Formula & Symmetry & Case & Functional & Result \\
\hline
V$_3$Fe$_5$Zn$_2$ & P4mm & - & DFT (r2SCAN) & enthalpy of formation -0.06 eV per atom \\
La6Ir2C & P21/c & - & DFT (r2SCAN) & enthalpy of formation -0.51 eV per atom \\
Ag$_4$I$_3$Br & I-42m & - & r2SCAN+rVV10 shifted to the HSE06 gap & refractive index in the long-wavelength limit 2.11; electronic dielectric constant 4.46; n(589 nm) 2.23; birefringence in the long-wavelength limit 0.001; birefringence value (Δn) at λ = 589 nm 0.002; threshold energy for direct absorption of 1 per micrometer 2.46 eV \\
Ru & Fm-3m & - & DFT (r2SCAN) & average Bader volume of Ru 13.6 Å^3 \\
In$_3$AlSb$_4$ & I-42m & antimony self-interstitial ($\mathrm{Sb_{i}}$) & r2SCAN+rVV10 with HSE06 band edges & no. of unpaired electrons for defect charge +1 0.00; no. of unpaired electrons for defect charge 0 1; no. of unpaired electrons for defect charge -1 0.00 \\
Au$_5$Al$_2$Bi & Immm & - & DFT (r2SCAN) & ε′(633 nm) -15; imaginary part of the dielectric function at 633 nm 22 \\
C12H14N4S2 & P-1 & - & r2SCAN+SOC & magnitude of the valence-band spin splitting 0.00 meV; k-linear spin-splitting coefficient of the valence band 0.00 eV Å; spin-orbit-induced spin splitting in the conduction band 0.00 meV; linear spin-splitting coefficient of the conduction band 0.00 eV Å \\
MoO(PO$_4$) & P4/n & calculated at 300 K & r2SCAN+U+rVV10 & κ$_L$ along a in a single 100 nm grain 8.1 W/mK; lattice contribution to the thermal conductivity along b within one grain of size 100 nm 8.1 W/mK; lattice thermal conductivity along the c axis within a single 100 nm grain 3.7 W/mK \\
ScInTe$_3$ & Cmc2$_1$ & - & HSE06+SOC & thermopower S (undoped, a direction, 600 K) 239 μV K⁻¹; thermopower S (undoped, a direction, 900 K) 134 μV K⁻¹; intrinsic Seebeck coefficient along the b axis at 600 K 829 μV K⁻¹; intrinsic Seebeck coefficient along the b axis at 900 K 598 μV K⁻¹; Seebeck coefficient along c at zero doping and T = 600 K -485 μV K⁻¹; Seebeck coefficient along c at zero doping and T = 900 K -308 μV K⁻¹ \\
BaCa$_3$Se$_4$ & P6$_3$/mmc & - & hybrid DFT (HSE06) & calculated bandgap 2.74 eV \\
LaAgSb & P63/mmc & - & PET-OMat-S (machine-learned potential) & enthalpy of formation -0.78 eV per atom \\
RbK₄Pu₃O₁₂ & Im-3m, #229 & - & hybrid DFT (HSE06) & calculated bandgap 2.23 eV \\
Y$_2$Mn$_{12}$P$_7$ & P-6 & - & DFT (r2SCAN) & 4d-projected local density of states at the Fermi level per eV per yttrium atom 0.48; 3d-projected local density of states at the Fermi level per eV per manganese atom 0.68; 3p-projected local density of states at the Fermi level per eV per phosphorus atom 0.10 \\
Y4RuIn2 & C2/m & - & DFT (r2SCAN) & absolute value of eQV_zz/h at the indium nucleus 205 MHz; highest In NQR frequency 33.8 MHz \\
SrIrGa$_2$ & Cmcm & - & DFT (r2SCAN) & principal EFG component V$_{zz}$ at the Sr site -8.19 ×10²¹ V/m²; EFG asymmetry parameter η at the Sr site 0.65; absolute value of eQV_zz/h at the strontium nucleus 60.4 MHz; highest Sr NQR frequency 9.71 MHz; principal EFG component V$_{zz}$ at the Ga site 9.46 ×10²¹ V/m²; EFG asymmetry parameter η at the Ga site 0.03 \\
ThNi$_2$B$_2$C & I4/mmm & - & DFT (r2SCAN) & absolute value of eQV_zz/h at the nickel nucleus 11.2 MHz; highest Ni NQR frequency 5.58 MHz; principal EFG component V$_{zz}$ at the B site -1.02 ×10²¹ V/m²; EFG asymmetry parameter η at the B site 0.00; absolute value of eQV_zz/h at the boron nucleus 1.00 MHz; highest B NQR frequency 0.500 MHz \\